Computed values

When orthorhombic ordered Ba0.5Ca0.5PtSn2 (Amm2, orthorhombic) is calculated with r²SCAN, the DOS(EF) (with SOC) is 0.34 per eV per atom.